Computed values

At the r2SCAN+rVV10 level, monoclinic La3Sb3N (space group C2/m) shows a states at Fermi level with spin-orbit coupling of 0.30 per eV per atom.

According to r2SCAN, monoclinic Sr2InSnO6 (space group P21/c) has a states at Fermi level with spin-orbit coupling of 0.67 per eV per atom.

At the r2SCAN+rVV10 level, orthorhombic Y5In2Te2 (space group Cmce) shows a states at Fermi level with spin-orbit coupling of 0.42 per eV per atom.

According to r2SCAN+rVV10, monoclinic Cs5BaI6 (space group C2/m) has a states at Fermi level with spin-orbit coupling of 0.41 per eV per atom.